{"compound": "Cu2HgGeTeS2Se", "space_group": "Cm", "method": "DFT (r2SCAN)", "volume of the unit cell (Z = 2) [Å³]": 364.9}
{"compound": "Cu", "space_group": "Cmcm", "method": "GFN1-xTB (tight binding)", "unit cell volume (4 atoms) [Å³]": 58.61}
{"compound": "AgGa2As", "space_group": "Pmm2", "method": "r²SCAN+rVV10", "cell volume (16 atoms) [Å³]": 319.8}
{"compound": "argutite (GeO2)", "method": "DFT (r2SCAN)", "unit cell volume (6 atoms) [Å³]": 55.83, "volume per atom [Å³]": 9.305}
{"compound": "CoPt3", "space_group": "Pm-3m", "method": "TM", "unit cell volume [Å³]": 56.84, "number of atoms in the cell": 4}
{"compound": "BC8 C", "method": "non-SCC DFTB (tight binding)", "volume of the unit cell (16 atoms) [Å³]": 91.96}
{"compound": "4H-Si", "method": "MEAM (force field)", "cell volume V (8 atoms) [Å³]": 160.7, "volume per atom [Å³]": 20.09}
{"compound": "Li2Sr2BN3", "space_group": "R-3m", "method": "r²SCAN+rVV10", "unit cell volume (hexagonal axes, 24 atoms) [Å³]": 340.3}